Simulation summary

## SrYGa3O7 (strontium yttrium gallium oxide) (#35)
r²SCAN+rVV10 results
V/N: 14 Å³/atom

## As42S58 glass (at.%)
r²SCAN+rVV10 results
remark: a learned potential made the glass
mean Born effective charge of arsenic: 1.83 e
mean Born effective charge of sulfur: -1.32 e

## Mg6GeO8 (#225)
DFT (r2SCAN) results
electronic part of the relative permittivity (ε_el): 2.99
ε_0 − ε_∞: 5.71
RI: 1.73
birefringence: 0.000
sub-gap reflectivity R: 0.072
α_e: 14.1 Å³ per formula unit

## TixZr1−xS2 (x = 0.641) (#164), configurationally random alloy
r²SCAN+rVV10 results
average first-neighbour Ti–S interatomic distance: 2.44 Å
average first-neighbour Zr–S interatomic distance: 2.54 Å

## SrBiSb (strontium bismuth antimonide) (#11)
r²SCAN+rVV10 results
single-crystal elastic constant C11: 53.8 GPa
single-crystal elastic constant C12: 29.0 GPa
single-crystal elastic constant C13: 17.3 GPa
single-crystal elastic constant C22: 71.2 GPa
single-crystal elastic constant C23: 28.1 GPa
single-crystal elastic constant C33: 49.5 GPa

## La-Rh-Au compound La2Rh2Au (#10)
DFT-PBEsol results
lattice parameter along the a axis: 3.930 Å
b-axis length: 3.870 Å
c lattice constant: 7.541 Å
density ρ: 10.21 g/cc
avg. NN distance r_NN: 2.766 Å
mean Au–neighbor distance (2 nearest neighbors): 2.733 Å

## Hf-Zr-Fe compound Hf2ZrFe9 (#166)
DFT (r2SCAN) results
density of states at the Fermi level with spin-orbit coupling: 0.41 per eV per atom
cohesive energy per atom with spin-orbit coupling (SOC): 5.08 eV atom⁻¹

## Gd-Pd-Al compound GdPdAl (#62)
DFT (r2SCAN) results
single-crystal elastic constant C11: 137 GPa
single-crystal elastic constant C12: 70.0 GPa
single-crystal elastic constant C13: 80.6 GPa
single-crystal elastic constant C22: 151 GPa
single-crystal elastic constant C23: 85.6 GPa
single-crystal elastic constant C33: 135 GPa

## NaCu(IO3)3 (#2)
DFT (r2SCAN) results
minimum I–O interatomic distance: 1.78 Å
minimum Cu–O interatomic distance: 1.91 Å
minimum Na–O interatomic distance: 2.43 Å

## Ta-W compound TaW (#65)
PBEsol+SOC results
intrinsic resistivity at 300 K: 7 μΩ·cm

## PbAl(OH)2F3 (P-1)
r²SCAN+rVV10 results
RMS atomic displacement (Pb, a axis, 298 K): 0.108 Å
Pb rms displacement from equilibrium along b, ⟨u_b²⟩^(1/2), at 298 K: 0.113 Å
Pb c-axis RMS displacement at 298 K: 0.097 Å
RMS atomic displacement (Al, a axis, 298 K): 0.083 Å
Al rms displacement from equilibrium along b, ⟨u_b²⟩^(1/2), at 298 K: 0.106 Å
Al c-axis RMS displacement at 298 K: 0.086 Å

## Sc-Fe-Al compound ScFe4Al8 (#139)
DFT (r2SCAN) results
rigidity modulus: 90.2 GPa
modulus of elasticity: 217 GPa
Poisson's ratio (μ): 0.21
density ρ: 4.36 g/cc
bulk modulus B: 123 GPa
universal anisotropy index A^U: 0.28